DFT results

1. barium gallium germanide (Ba4GaGe3) (Pmm2): r2SCAN Ba 5d PDOS at EF (states/eV/Ba atom) 0.35, Ga 4s PDOS at EF (states/eV/Ga atom) 0.016, Ga 4p PDOS at EF (states/eV/Ga atom) 0.65, Ge 4s PDOS at EF (states/eV/Ge atom) 0.009, Ge 4p PDOS at EF (states/eV/Ge atom) 0.11
2. intermetallic Ti2ZnAl (I4/mmm): HSE06 (remark: without LO-TO splitting) ω_max(Γ) 321 cm-1
3. sodium copper uranium telluride (Na2Cu2UTe4) (C2/m): r2SCAN+rVV10 formation enthalpy -0.8 eV/atom
4. cesium metavanadate (Pbcm), at T = 300 K: r2SCAN phonon frequency at 90% of cumulative κ_lat (grain size 100 nm) 791 cm-1
5. cobalt palladium sulfide (Co2PdS4) (Imma), double counting: fixed, bands: pbesol, kelvin: 600: PBEsol+DMFT at 600 K with a fixed double counting percentage of magnetic-ion-derived states at the poorer edge of the DMFT gap Eg, reported as 0 if Eg is zero or set by a wide band 0.00 %
6. bismuth telluride (R3m), positive charge carriers (holes): HSE06 + SOC (PF/τ)_max (300 K, abs(S) ≥ 100 μV/K) 10 ×10¹⁰ W/(m K² s)
7. strontium bismuth indium oxide (Sr2BiIn3O8) (R3m): r2SCAN energy spacing of the two uppermost valence bands 0.50 eV
8. HfW2(100) (Fd-3m) grown on Co(100) (Fm-3m): r2SCAN+rVV10 work of interfacial separation 4.54 J/m², shortest film–substrate distance 2.40 Å, work function of the film minus that of the substrate -0.298 eV